Formula, Space group, System, Functional, V/N [Å3/atom]
CaAg2S2, I41/amd, -, r2SCAN meta-GGA, 21.6
MgHg4SSe4, R3m, -, PET-OMat-S (machine-learned potential), 29.2
TiRhCu2, I4/mmm, -3% uniaxial strain along [100], BLYP, 14.0
CsTl3In4Se6, C2/m, -, HSE06+D3, 30.8
NbWRuCu, Pmm2, -, r2SCAN+SOC, 14.7
Sc4Te5Se, C2/m, -, r2SCAN+rVV10, 28.5
BaNiSO, Cmcm, -, r2SCAN meta-GGA, 18.5
VBe2C2, P-3m1, -, r2SCAN meta-GGA, 7.6
Mg2CdCo2O5, P1, -, PBE+U, 10.6
Na3CuCl6, R-3m, -, r2SCAN+rVV10, 24.7
Sc2InN, R-3m, -, DFT (PBEsol), 16.7
TaCo2B2, Fmmm, -, r2SCAN meta-GGA, 9.5
CaInSnH, P3m1, -, PET-MAD-S 1.6 (machine-learned potential), 23.0
La6O5N, C2/m, -, r2SCAN meta-GGA, 17.3
MnPd4Pt, P2/m, -, r2SCAN meta-GGA, 14.9
Cu6Au5Zn, Immm, -, r2SCAN meta-GGA, 14.2